Computed values

BeMn2W (Fm-3m) by DFT-PBEsol => volume of the conventional unit cell 182.2 Å³, number of formula units Z 4
CrO3 (Ama2) by r2SCAN+rVV10 => volume of the conventional unit cell (Z = 4) 219.7 Å³
Bi2Pd2RhLi (P-3m1) by DFT-PBE => volume of the conventional unit cell 113.3 Å³, number of atoms in the cell 6, volume per atom 18.88 Å³
Ni6TiZr (Cmmm) by r2SCAN+rVV10 => volume of the conventional unit cell 193.0 Å³, number of formula units Z 2, volume per atom 12.06 Å³